Calculated properties

[HSEsol] stibnite antimony(III) sulfide: cell volume (20 atoms) = 484.0 Å³, volume per atom = 24.20 Å³
[r²SCAN] SnZnO₂ (space group C2/m, monoclinic): cell volume (32 atoms) = 488.6 Å³, volume per atom = 15.27 Å³